r²SCAN run on C24Hf20KSe4Ta6 (space group P2/m, no. 10) finished: unit cell volume = 753.5 Å³, number of atoms in the cell = 55
SevenNet-l3i5 (machine-learned potential) run on AlInSe3 (space group R-3c, no. 167) finished: unit cell volume (hexagonal axes, Z = 6) = 717.7 Å³
r²SCAN run on LaSn (space group Cmcm, no. 63) finished: unit cell volume = 515.0 Å³, number of formula units Z = 8
r²SCAN run on Na3OSr (space group P4/nmm, no. 129) finished: unit cell volume = 572.4 Å³, number of formula units Z = 4, volume per atom = 28.62 Å³
r²SCAN+rVV10 run on RbNbTeO6 (space group P312) finished: unit cell volume (Z = 1) = 149.6 Å³
r²SCAN run on thulium phosphate (TmPO4) (space group I41/amd, no. 141) finished: unit cell volume = 275.0 Å³, number of formula units Z = 4, volume per atom = 11.46 Å³
AM05 run on Cu4Sn (space group I4/m) finished: unit cell volume (Z = 2) = 133.0 Å³
HSE06+D3 run on C10H6I2N2O4 (space group P-1, no. 2) finished: unit cell volume = 330.1 Å³, number of formula units Z = 1, volume per atom = 13.75 Å³
GGA-PBEsol run on Pb2SSe (space group P4/nmm, no. 129) finished: unit cell volume = 215.8 Å³, number of formula units Z = 2
r²SCAN run on MnSiSr (space group P4/nmm, no. 129) finished: unit cell volume = 140.8 Å³, number of formula units Z = 2
r²SCAN+rVV10 run on As3K2LiO18Te3 (space group P3, no. 143) finished: unit cell volume (Z = 1) = 379.1 Å³, volume per atom = 14.04 Å³
r²SCAN run on HfN4Zr3 (space group Pm-3m, no. 221) finished: unit cell volume (8 atoms) = 95.52 Å³
GGA-PBEsol run on CdCsCuS2 (space group Cmme, no. 67) finished: unit cell volume = 519.9 Å³, number of formula units Z = 4, volume per atom = 25.99 Å³
PET-OMAD-S (machine-learned potential) run on CaCu2MgP2 (space group P-3m1, no. 164) finished: unit cell volume (Z = 1) = 98.02 Å³
MACE-MPA-0 (machine-learned potential) run on InVSe2 (space group P-6m2) finished: unit cell volume (Z = 1) = 90.93 Å³, volume per atom = 22.73 Å³
HSE run on Nb3Ta4 (space group P6/mmm, no. 191) finished: unit cell volume (Z = 1) = 128.6 Å³
GGA-PBEsol run on RbBaAs (space group F-43m) finished: unit cell volume = 484.0 Å³, number of atoms in the cell = 12, volume per atom = 40.33 Å³
r²SCAN run on Co2AuSn4 (space group R-3m) finished: unit cell volume (hexagonal axes) = 405.7 Å³, number of formula units Z = 3
r²SCAN+rVV10+SOC run on La10CuAu (space group I4/mmm) finished: unit cell volume (Z = 2) = 764.9 Å³
GGA-PBE run on AlCsSeTe (space group Fmmm, no. 69) finished: unit cell volume (32 atoms) = 1143 Å³
GGA-PBEsol run on Cs4GaI5 (space group I4, no. 79) finished: unit cell volume = 1028 Å³, number of atoms in the cell = 20
SevenNet-l3i5+D3(BJ) (machine-learned potential) run on chalcopyrite LGSe finished: unit cell volume = 364.2 Å³, number of atoms in the cell = 16
r²SCAN run on PbSiS4 (space group I-4) finished: unit cell volume (Z = 2) = 318.1 Å³
GGA-PBE run on Hf5S12Sn2 (space group C2/m, no. 12) finished: unit cell volume (Z = 2) = 1012 Å³, volume per atom = 26.64 Å³